First-principles data

Formula	Symmetry	Method	Density [g/cm³]	Cohesive energy [eV/atom]
LiAu3S2	Pccm	r2SCAN+rVV10	8.76	3.62